Simulation summary

We ran PBE on Ta3PdH3 (P4/mmm) and found that its total spin moment is 0.00 μB/formula unit. When Co2 Cu2 Sb4 Ti3 (P-4m2) is calculated with r²SCAN, the magnetic moment is 0.00 μB per formula unit.